{"compound": "CaLa", "space_group": "P4/nmm", "system": "(110) surface, 7.9 Å film", "method": "PBEsol", "work function [eV]": 2.9}